First-principles data

Task: estimate the PBEsol+DMFT result for CoB (Pnma).
Answer: Sommerfeld coefficient γ 0.624 mJ/(mol K²)
In the lab, it shows a Sommerfeld coefficient of 0.66 mJ/(mol K²).

Task: estimate the r2SCAN+rVV10 result for CsMnAs (No. 129).
Answer: isochoric molar heat capacity at 50 K 33.6 J/(mol K), isochoric molar heat capacity at 100 K 56.7 J/(mol K), isochoric molar heat capacity at 200 K 69.3 J/(mol K), isochoric molar heat capacity at 298 K 72.3 J/(mol K), isochoric molar heat capacity at 600 K 74.1 J/(mol K) and isochoric molar heat capacity at 1000 K 74.7 J/(mol K)

Q: What does PBEsol+DMFT give for Cr<sub>3</sub>N (No. 182)?
A: The Sommerfeld coefficient γ is 12.116 mJ/(mol K²).

Q: What does r2SCAN give for ZnRh<sub>3</sub>O<sub>6</sub> (No. 65)?
A: The energy above the convex hull is 100 meV per atom, the cohesive energy E<sub>c</sub> is 4.47 eV/atom, the density of states at the Fermi level is 0.48 per eV per atom, the bare Sommerfeld coefficient is 11.2 mJ/(mol K²) and the density ρ is 7.14 g/cm^3.